Calculated properties

- HfZrNi2Cu2In2 (P-4m2): DFT-r2SCAN calculated Eg^SOC 0.00 eV
- cubic Rh4BiSb12 (Im-3): DFT-r2SCAN calculated Eg^SOC 0.00 eV
- hexagonal Zr6CuSn2 (P-62m): DFT-r2SCAN calculated Eg^SOC 0.00 eV
- orthorhombic BaAu5Si2 (Immm): DFT-r2SCAN calculated Eg^SOC 0.00 eV
- tetragonal La8Pd9Se12 (I-42d): DFT-HSE06 calculated Eg^SOC 1.92 eV
- rhombohedral Ca4Zr3TaN8 (R-3m): DFT-r2SCAN calculated Eg^SOC 0.00 eV
- monoclinic LaSb2 (P21/c): r²SCAN+rVV10 calculated Eg^SOC 0.00 eV; vs lab value: LaSb2 (Cmce): band gap = 0 eV (a metal, no gap)
- trigonal LaAg8Sn3 (P3m1): DFT-r2SCAN calculated Eg^SOC 0.00 eV